ordered Ga0.75Al0.25P (No. 115) by DFT-PBEsol => unit cell volume 161.4 Å³, number of atoms in the cell 8, volume per atom 20.17 Å³
Ca5Ga2P4 (No. 64) by DFT (r2SCAN) => conventional cell volume 1199 Å³, number of atoms in the cell 44
NiHfAs2 (No. 62) by SevenNet-0 (machine-learned potential) => volume of the unit cell (Z = 4) 267.4 Å³
AlGaP2 (P-4m2) by DFT-PBEsol => unit cell volume 81.05 Å³, number of formula units Z 1
FeBiI (No. 31) by DFT-PBEsol => unit-cell volume (Z = 2) 142.2 Å³
ZrGe2SiO8 (No. 65) by DFT-PBEsol => unit-cell volume 236.8 Å³, number of formula units Z 2, volume per atom 9.865 Å³
NiPt2Cu (Pmmm) by SevenNet-0 (machine-learned potential) => volume of the conventional unit cell 54.86 Å³, number of atoms in the cell 4, volume per atom 13.71 Å³
TiIrPtNi (No. 47) by hybrid DFT (HSE06) (remark: doubtful: the cells may be in different spin or electronic states, so their differences needn't come from the stated change) => cell volume V 54.00 Å³, number of formula units Z 1
Mn3Nb6O11 (No. 164) by r2SCAN+U => unit cell volume (20 atoms) 245.2 Å³
YAu6Al (No. 12) by DFT-PBEsol => unit cell volume (16 atoms) 284.4 Å³
Pt2GaSe5F (Pm) by r2SCAN+rVV10 => conventional cell volume 397.1 Å³, number of atoms in the cell 18
Mn3IrO (No. 115) by DFT-PBE => conventional cell volume 122.7 Å³, number of atoms in the cell 10
Cs2NiSb2 (No. 51) by DFT (r2SCAN) => unit cell volume 413.7 Å³, number of formula units Z 2
Rb2GdAgI6 (No. 225) by PBE+U => cell volume V (40 atoms) 1808 Å³, volume per atom 45.19 Å³
Nb8Ta3AlMo4 (No. 221) by BEEF-vdW => unit cell volume 279.2 Å³, number of atoms in the cell 16
BaPdF6 (No. 225) by hybrid DFT (HSE06) => cell volume (Z = 4) 713.9 Å³
Na2Sn2Se3 (No. 199) by r2SCAN+rVV10 => unit-cell volume (Z = 4) 740.0 Å³
AlB2-type HfB2 (No. 191) by optB88-vdW => volume of the conventional unit cell 29.94 Å³, number of formula units Z 1
Sn3PtS6Se2 (No. 156) by r2SCAN+D3(BJ) => cell volume (Z = 1) 273.7 Å³
Sc2Cu3Zn8Al6 (R-3m) by DFT-PBEsol => volume of the conventional unit cell (hexagonal axes, 57 atoms) 842.5 Å³
Ge6Si3C (R3m) by DFT (r2SCAN) => conventional cell volume (hexagonal axes, 30 atoms) 594.4 Å³
Sc2Co (No. 140) by r2SCAN+SOC => unit cell volume (Z = 4) 221.6 Å³
Rb4SrO2(O2) (No. 66) by hybrid DFT (HSE06) => cell volume (Z = 4) 856.1 Å³, volume per atom 23.78 Å³
BaThO3 (Pnma) by DFT (r2SCAN) => unit cell volume 347.0 Å³, number of formula units Z 4, volume per atom 17.35 Å³
K2Li2PbO4 (No. 12) by DFT (r2SCAN) => volume of the unit cell 242.5 Å³, number of formula units Z 2
In2AlGaO6 (Cm) by DFT-PBEsol => unit cell volume (20 atoms) 242.3 Å³
YAuZnAl2 (No. 107) by r2SCAN+SOC => unit-cell volume (Z = 2) 188.6 Å³
LaNi4Cu (P6/mmm) by DFT (r2SCAN) => unit cell volume (Z = 2) 170.6 Å³
SrMoFeP2 (No. 119) by DFT-PBEsol => volume of the unit cell (10 atoms) 178.4 Å³
Fe2Pt5Ni2Si (No. 123) by DFT (LDA) (remark: doubtful) => cell volume V 129.8 Å³, number of atoms in the cell 10
TlHgCl3 (No. 62) by MS2 => cell volume V (Z = 4) 575.4 Å³
Sr2SeF2 (No. 139) by hybrid DFT (HSE06) => cell volume (10 atoms) 208.0 Å³